Computed values

| Compound | Method | Heat capacity at constant pressure at 300 K by r2SCAN [J/(mol K)] |
|---|---|---|
| zircon-type tantalum borate (TaBO4) | r²SCAN, quasi-harmonic to first order, at constant pressure | 89.4 |